Computed values

[r2SCAN+rVV10] TaWS4 in Pm: ΔE_hull = 11 meV per atom, atomisation energy per atom = 5.89 eV/atom, density of states at the Fermi level = 0.33 per eV per atom, bare Sommerfeld coefficient = 4.68 mJ/(mol K²), ρ = 7.31 g/cm3, ΔE_f with SOC = -1.041 eV/atom
[DFT-PBEsol] NiSbAs in P2_1/c: lowest zone-centre optic mode frequency (negative when imaginary) = 55.60 cm-1, linear CTE α_avg (300 K) = 9.476 10⁻⁶/K, heat-capacity-weighted average of the mode Grüneisen parameters at 300 K = 1.491, C_P(T = 300 K) = 72.18 J/(mol K), third-law entropy at 298.15 K = 99.51 J/(mol K)
[DFT-r2SCAN] Zr3Ru4Ga in P4/mmm: ΔE_hull = 27 meV per atom, atomisation energy per atom = 6.29 eV/atom, density of states at the Fermi level = 0.23 per eV per atom, bare Sommerfeld coefficient = 4.40 mJ/(mol K²), ρ = 9.47 g/cm3
[DFT-r2SCAN] NaNbSeS in P6_3mc: constant-volume heat capacity at 50 K = 16.8 J/(mol K), constant-volume heat capacity at 100 K = 50.4 J/(mol K), constant-volume heat capacity at 200 K = 81.2 J/(mol K), constant-volume heat capacity at 298 K = 90.8 J/(mol K), constant-volume heat capacity at 600 K = 97.2 J/(mol K), constant-volume heat capacity at 1000 K = 98.8 J/(mol K)
[PBEsol+DMFT] TaNb2Si6 in C222, (001)-oriented surface, 6.6 Å thick: γ_el = 18.711 mJ/(mol K²)
[DFT-r2SCAN] MgFePt6 in P4/mmm: ΔE_hull = 0.0 meV per atom, atomisation energy per atom = 5.53 eV/atom, density of states at the Fermi level = 0.75 per eV per atom, bare Sommerfeld coefficient = 14.08 mJ/(mol K²), ρ = 17.41 g/cm3, ΔE_f with SOC = -0.446 eV/atom
[PBEsol+DMFT] CoAlSi in Pnma: γ_el = 4.848 mJ/(mol K²)
[DFT-r2SCAN] Na3Tc2O6 in C2/m: ΔE_hull = 42 meV per atom, atomisation energy per atom = 4.74 eV/atom, density of states at the Fermi level = 0.16 per eV per atom, bare Sommerfeld coefficient = 4.1 mJ/(mol K²), ρ = 4.43 g/cm3
[r2SCAN, harmonic] ScTi4N5 in Immm: ratio of upper to lower edge energy of the lowest-energy phonon gap with the r2SCAN meta-GGA (taken as 1 if gapless) = 1.09, ZPVE (r²SCAN) = 73.2 meV per atom, harmonic vibrational entropy at 298 K from r2SCAN = 150 J/(mol K)
[PBEsol+DMFT] Y4CoCuS2 in Pm: γ_el = 13.808 mJ/(mol K²)
[r2SCAN+rVV10, harmonic] B1 NaH: ratio of upper to lower edge energy of the lowest-energy phonon gap with the r2SCAN meta-GGA (taken as 1 if gapless) = 2.25, ZPVE (r²SCAN) = 84.2 meV per atom, harmonic vibrational entropy at 298 K from r2SCAN = 36.8 J/(mol K) [experiment: standard entropy = 40.02 J/(mol K) (298 K)]
[DFT-r2SCAN] Y3Ga3Ge2 in Cmcm: ΔE_hull = 70 meV per atom, atomisation energy per atom = 4.33 eV/atom, density of states at the Fermi level = 0.40 per eV per atom, bare Sommerfeld coefficient = 7.52 mJ/(mol K²), ρ = 5.99 g/cm3